At the DFT-r2SCAN level, La3Co3Al in Cmcm shows a number of electrons in occupied 3p states per Al atom of 2.3 and a mean energy of the filled aluminum 3p states measured from the Fermi level of -2.24 eV. At the r2SCAN+rVV10 level, Cs3Rb2NaAs2 in P3m1 shows a number of electrons in occupied 5p states per Cs atom of 6.0, a VBM-referenced center of mass of the occupied Cs 5p partial DOS of -9.85 eV, a number of electrons in occupied 4p states per Rb atom of 6.0, a VBM-referenced center of mass of the occupied Rb 4p partial DOS of -12.21 eV, a number of electrons in occupied 4s states per As atom of 1.8 and a VBM-referenced center of mass of the occupied As 4s partial DOS of -8.46 eV. At the DFT-r2SCAN level, RbK₂CoH₆ in Fm-3m shows a number of electrons in occupied 4p states per Rb atom of 6.0, a VBM-referenced center of mass of the occupied Rb 4p partial DOS of -11.69 eV, a number of electrons in occupied 3p states per K atom of 6.0, a VBM-referenced center of mass of the occupied K 3p partial DOS of -14.13 eV, a number of electrons in occupied 3d states per Co atom of 8.0 and a VBM-referenced center of mass of the occupied Co 3d partial DOS of -0.59 eV. At the r2SCAN+rVV10 level, tetragonal Rb2TeI6 in P4/mnc shows a number of electrons in occupied 4p states per Rb atom of 6.0, a VBM-referenced center of mass of the occupied Rb 4p partial DOS of -10.23 eV, a number of electrons in occupied 5s states per Te atom of 2.0, a VBM-referenced center of mass of the occupied Te 5s partial DOS of -11.37 eV, a number of electrons in occupied 5p states per Te atom of 3.2 and a number of electrons in occupied 5p states per I atom of 5.4. According to DFT-r2SCAN, Ti₄InSnN₂ in P-6m2 has a number of electrons in occupied 5s states per Sn atom of 1.4, a mean energy of the filled tin 5s states measured from the Fermi level of -8.15 eV, a number of electrons in occupied 5p states per Sn atom of 2.8, a mean energy of the filled tin 5p states measured from the Fermi level of -4.10 eV, a number of electrons in occupied 2p states per N atom of 4.1 and a mean energy of the filled nitrogen 2p states measured from the Fermi level of -5.68 eV. According to DFT-r2SCAN, La2Ni4Si3P in P4mm has a number of electrons in occupied 3p states per Si atom of 3.0, a mean energy of the filled silicon 3p states measured from the Fermi level of -3.33 eV, a number of electrons in occupied 3p states per P atom of 3.8 and a mean energy of the filled phosphorus 3p states measured from the Fermi level of -4.26 eV. According to DFT-r2SCAN, Sr₂Re₆S₁₁ in R-3c has a number of electrons in occupied 5d states per Re atom of 5.5, a VBM-referenced center of mass of the occupied Re 5d partial DOS of -3.64 eV, a number of electrons in occupied 3p states per S atom of 4.6 and a VBM-referenced center of mass of the occupied S 3p partial DOS of -3.57 eV. According to DFT-r2SCAN, Y₃FeIn₂Al₃ in P-62m has a number of electrons in occupied 4d states per Y atom of 2.1, a mean energy of the filled yttrium 4d states measured from the Fermi level of -1.99 eV, a number of electrons in occupied 3d states per Fe atom of 6.7, a mean energy of the filled iron 3d states measured from the Fermi level of -2.35 eV, a number of electrons in occupied 5s states per In atom of 1.0 and a mean energy of the filled indium 5s states measured from the Fermi level of -6.07 eV.